With r²SCAN+U shifted to the HSE06 gap, we obtain for Zn(VO)2(PO4)2 (space group Fdd2) an optical absorption edge at 1 μm⁻¹ (direct transitions only) of 3.23 eV, a theoretical E_onset − Eg of 0.09 eV, an optical absorption edge at 10 μm⁻¹ (direct transitions only) of 4.71 eV, a direct contribution to the absorption coefficient at 589 nm of 0.00 per μm and an ideal PCE at 0.5 μm absorber thickness (direct transitions only) of 2.5 %.